crystal & symmetry & case & theory & remark & result \\
\hline
Ca₂PdPt₃Al₄ & P4̄m2 & - & r2SCAN & - & reflectance at 450 nm 60 %; reflectance at 550 nm 65 %; reflectance at 633 nm 71 %; reflectance at 650 nm 71 % \\
CaBe₂As₂ & P3̄m1 & p-type transport & r²SCAN + spin-orbit coupling & The undoped crystal's own electrons and holes change the coefficient by 10 μV/K or more up to 10¹⁸ per cm³ at 900 K, and the second set's often at heavier doping and lower temperature too. Those values hang on the gap, and on giving electrons and holes the same relaxation time. r2SCAN usually makes a gap too narrow. HSE06 gives these bands a gap of 1.14 eV & maximum PF/τ at 300 K with a Seebeck coefficient of at least 100 μV/K in magnitude 2.7 ×10¹⁰ W/(m K² s); maximum PF/τ at 600 K with a Seebeck coefficient of at least 100 μV/K in magnitude 13 ×10¹⁰ W/(m K² s) \\
Co₂Pd₆B & Fm3̄m & double counting: fixed, bands: pbesol, kelvin: 600 & PBEsol+DMFT at 600 K with a fixed double counting, paramagnetic & - & DMFT-calculated electronic gap of the paramagnet 0.0 eV; largest long-time local moment (z component, paramagnetic DMFT) 1.90 μB; largest equal-time local moment ⟨m_z²⟩^(1/2) from dynamical mean-field theory (DMFT) 2.04 μB \\
C12H24N3O12Sm & R3 & - & r²SCAN+rVV10 & - & electron DOS effective mass 11 mₑ; effective conduction band density of states (300 K) 9.7e+20 per cm³; spacing of the two lowest CBs 0.00 eV; hole effective mass 15 mₑ; density of states effective mass of holes 11 mₑ; valence-band effective DOS at 300 K 9.3e+20 per cm³ \\
TaNbW2Mo8 & P-1 & +1.2% biaxial strain in the (100) plane & PBEsol & - & frequency of the lowest Γ-point optical mode (negative values denote imaginary frequencies) 121.9 1/cm \\
Sc₂Ir₃Si₅ & Ibam & - & r2SCAN & - & D(E_F) with spin-orbit interaction 0.35 per eV per atom; cohesive energy with SOC 5.96 eV per atom \\
Sb₂Se₂Te & R3̄m & mercury dopant on an antimony site (HgSb), 1 of 14 replaced & r²SCAN+D3(BJ) & - & a-axis length 4.107 Å; cell parameter along the c axis 29.80 Å; average nearest-neighbor distance at the 6-coordinate dopant site 3.283 Å; relative change in mean atomic volume -0.109 % \\
CdInSbSe & R3m & on the lattice of CdInAsSe & r2SCAN & - & average nearest-neighbor distance 2.618 Å; average distance from the Sb site to its 4 nearest neighbors 2.689 Å \\